Computed values

We ran PBE0 on BeNa2I3Br (space group Cm, #8) and found that its calculated Eg (direct) is 5.609 eV.

We ran AM05 on CuAgSbO3 (space group Pc, #7) and found that its calculated Eg (direct) is 1.195 eV.